{"formula": "Ba2Cu3O4Cl2", "sg": "No. 139", "xc": "HSE06", "computed band gap [eV]": 2.06}
{"formula": "AlSiCN", "sg": "P3m1", "xc": "r²SCAN+rVV10", "computed band gap [eV]": 3.83}
{"formula": "RbK2PaF8", "sg": "No. 119", "xc": "HSE06", "computed band gap [eV]": 6.74}
{"formula": "zinc-blende beryllium sulfide", "sg": "No. 216", "xc": "DD-r²SCANH", "computed band gap [eV]": 4.79, "observed": "band gap = 5.5 eV"}
{"formula": "C5H4CoNO3P", "sg": "No. 14", "xc": "HSE06", "computed band gap [eV]": 3.72}
{"formula": "BiIn2SbTe4", "sg": "No. 10", "xc": "HSE06", "computed band gap [eV]": 0.00}
{"formula": "Cs2Na3InO4", "sg": "P21/c", "xc": "HSE06", "computed band gap [eV]": 3.67}
{"formula": "InGaAlN3", "sg": "I212121", "xc": "mBEEF", "remark": "doubtful: a label or description may not fit the structure that was computed", "computed band gap [eV]": 1.77}
{"formula": "magnesium orthostannate", "sg": "No. 91", "xc": "DD-r²SCANH with spin-orbit coupling", "computed band gap [eV]": 6.39}
{"formula": "V5S8", "sg": "C2/m", "xc": "HSE06", "computed band gap [eV]": 0.98}
{"formula": "ZnC4N6", "sg": "Pnma", "xc": "GW (G0W0 from r²SCAN)", "computed band gap [eV]": 7.69}
{"formula": "Gd4Hf3O12", "sg": "P-1", "xc": "HSE06", "computed band gap [eV]": 6.06}
{"formula": "Ca6PdSb2Au3", "sg": "No. 71", "xc": "r²SCAN", "computed band gap [eV]": 0.00}
{"formula": "RbKHgF6", "sg": "No. 156", "xc": "HSE06", "computed band gap [eV]": 2.44}
{"formula": "C4H12F3FeN2O4S", "sg": "P-1", "xc": "HSE06", "computed band gap [eV]": 3.99}
{"formula": "Mn2Co3In", "sg": "No. 65", "xc": "HISS", "computed band gap [eV]": 0.00}
{"formula": "BaPdZnGa", "sg": "No. 8", "xc": "LDA", "computed band gap [eV]": 0.00}
{"formula": "Ba2UCd2As4", "sg": "C2/m", "xc": "HSE06", "computed band gap [eV]": 0.75}
{"formula": "CuCdHgGaS4", "sg": "I-4", "case": "on the lattice of CuCdHgGaSe4", "xc": "PBEsol", "computed band gap [eV]": 0.00}
{"formula": "Ti3Mg5", "sg": "Pmmm", "xc": "HSE06", "remark": "doubtful: it relaxed to a cell whose proportions differ from the given one's by over 8%", "computed band gap [eV]": 0.00}
{"formula": "CrSnO2", "sg": "No. 194", "xc": "r²SCAN+U", "computed band gap [eV]": 0.00}
{"formula": "iodyl fluoride", "sg": "No. 19", "xc": "HSE06", "computed band gap [eV]": 4.27}
{"formula": "Cs3SF", "sg": "Pm-3m", "xc": "GW (G0W0 from r²SCAN)", "computed band gap [eV]": 3.80}
{"formula": "HfMoS3Te", "sg": "No. 156", "case": "P = 1 GPa", "xc": "LDA", "computed band gap [eV]": 0.00}